DFT results

Within r2SCAN+rVV10, C14H18Ag2Br4N2 (P21/c) is found to have a me* of 7.40 m_e.

RbNaPtF6 (P312) was studied in r²SCAN, where its me* equals 17.00 m_e.

trirutile-type magnesium tantalate (-4.5% biaxial strain in the (001) plane, other dimensions held) was studied in SCAN+rVV10, where its me* equals 1.30 m_e.

Within r²SCAN, Na3MoN3 (Cc) is found to have a me* of 0.85 m_e.

Within r2SCAN+rVV10, TmPaS4 (P2/m) is found to have a me* of 5.20 m_e.

NaFe3V3O12 (P1) was studied in r2SCAN+U, where its me* equals 16.00 m_e.

Within r²SCAN, InBO2 (P41) is found to have a me* of 0.98 m_e.

Within r²SCAN, AgS2 (Cc) is found to have a me* of 0.54 m_e.

K2BiHCl6 (P1) was studied in r2SCAN+rVV10, where its me* equals 3.40 m_e.

germanium dioxide (GeO2) (C2) was studied in r²SCAN, where its me* equals 0.49 m_e.

Within r2SCAN+rVV10, C40H34N4 (P-1) is found to have a me* of 1.70 m_e.

Ca2VO4 (Pbam) was studied in r2SCAN+U, where its me* equals 9.40 m_e.

Within r²SCAN, KMgAlF6 (Imma) is found to have a me* of 0.59 m_e.

Within r2SCAN+rVV10, C8H6BrN (P-1) is found to have a me* of 3.50 m_e.

Within BLYP+D3, C12H8O4S4 (C2221) (-2.4% biaxial strain in the (001) plane) is found to have a me* of 1.62 m_e.

YAcFe2O6 (Cm) was studied in r2SCAN+U, where its me* equals 11.00 m_e.

Sr2MgH6 (P-3m1) was studied in r²SCAN, where its me* equals 0.43 m_e.

Be2MgZn5S8 (Amm2) was studied in PBEsol (remark: doubtful: it relaxed to a cell whose proportions differ from the given one's by over 8%), where its me* equals 0.22 m_e.

Li2BaZrF8 (I-4) was studied in r²SCAN, where its me* equals 37.00 m_e.

Within MGGAC, Mg4AlGaO7 (P63/mmc) is found to have a me* of 0.43 m_e.

Within r2SCAN+rVV10, NaYTeS (R3m) is found to have a me* of 0.54 m_e.

C14H11BrO2S (P21) was studied in r2SCAN+rVV10, where its me* equals 17.00 m_e.

Within r²SCAN, La2WO4(TeO3)2 (C2/c) is found to have a me* of 3.70 m_e.

Within r²SCAN, NaLiPaS3 (P21/m) is found to have a me* of 18.00 m_e.

Within r2SCAN+U, Sr4MoO6 (C2/c) is found to have a me* of 18.00 m_e.

Within r²SCAN, ZnSnGe2O6 (C2/c) is found to have a me* of 1.10 m_e.

Within r2SCAN+rVV10, AlHI (P-1) is found to have a me* of 0.59 m_e.

RbKZnF4 (I4mm) was studied in r²SCAN, where its me* equals 0.51 m_e.

Within MS1, CsZnCdBO3Cl2 (R3) is found to have a me* of 0.56 m_e.

AuIn4AlTe8 (P-42m) was studied in mBEEF, where its me* equals 0.12 m_e.

ordered W0.5Mo0.5S2 (P-3m1) was studied in r2SCAN+rVV10, where its me* equals 0.76 m_e.

Within r²SCAN, Ra2GdTaO6 (Fm-3m) is found to have a me* of 0.63 m_e.